| Formula | Space group | Theory | Result |
|---|---|---|---|
| Pr$_{3}$IrTe$_{4}$ | Cc | r²SCAN+rVV10 | volume of the conventional unit cell (32 atoms) 919.7 Å³ |
| ZnSiN2 | R3m | CHGNet 0.3.0 (machine-learned potential) | volume of the conventional unit cell (hexagonal axes) 129.6 Å³; number of formula units Z 3 |
| InGa4As5 | I-4m2 | PBEsol | volume of the conventional unit cell 474.1 Å³; number of formula units Z 2 |
| Cu$_{2}$NiIn | Cmcm | PBEsol | volume of the conventional unit cell (16 atoms) 210.8 Å³ |
| TlAg$_{2}$BS$_{3}$ | Pmmn | r2SCAN | volume of the conventional unit cell 306.6 Å³; number of formula units Z 2; volume per atom 21.90 Å³ |
| NiB$_{8}$ | Pm | r2SCAN | volume of the conventional unit cell 491.4 Å³; number of atoms in the cell 63; volume per atom 7.800 Å³ |
| LiTi2O4 | C2/m | r2SCAN | volume of the conventional unit cell (28 atoms) 297.1 Å³ |
| TiW | P4/nmm | LDA | volume of the conventional unit cell 61.83 Å³; number of formula units Z 2 |